Calculated properties

Compound; Space group; Theory; Cell volume V (Z = 4) [Å³]
Bi2SnO5; Pnma; r2SCAN; 489.3